ordered Hf0.5Zr1.5Pt (space group P4mm, tetragonal) was studied in DFT-r2SCAN, where its ratio of absorption cross-section to particle volume for a small sphere suspended in water at wavelengths of 400 to 700 nm equals 14 μm²/μm³ and its ratio of absorption cross-section to particle volume for a small sphere suspended in water at wavelengths of 700 to 1350 nm equals 4.3 μm²/μm³.